Calculated properties

With hybrid DFT (HSE06), we obtain for the Mo 3d5/2 core level of TaMoN (P4/nmm) an EB referred to the Fermi level of 226.68 eV.

Calculations on the inner-shell 2p electrons of Cu atoms in L12 Cu3Ag (Pm-3m, cubic) (reference: copper, in space group 225) with DFT (r2SCAN) yield an EB referred to the Fermi level of 932.68 eV, a core-level ΔEb of -0.02 eV, an initial-state component of the XPS chemical shift of -0.20 eV and a final-state contribution to the core-level shift of 0.18 eV.

With DFT (r2SCAN), we obtain for the inner-shell 3d electrons of Ge atoms in Ti2GeSi3 (Pmmn, orthorhombic) (reference: germanium, in space group 227) an EB referred to the Fermi level of 29.07 eV, a core-level ΔEb of -0.29 eV, an initial-state component of the XPS chemical shift of -0.04 eV and a final-state contribution to the core-level shift of -0.24 eV.

With DFT (r2SCAN), we obtain for the inner-shell 2p electrons of Cu atoms in α-copper indium diselenide (reference: copper, in space group 225) an EB referred to the Fermi level of 932.12 eV, a core-level ΔEb of -0.58 eV, an initial-state component of the XPS chemical shift of -1.39 eV and a final-state contribution to the core-level shift of 0.81 eV.